DFT results

crystal & symmetry & system & theory & work function [eV] \\
\hline
TiSiNbGe3 & C2 & (100) surface, 8.6 Å film & rVV10 & 4.5 \\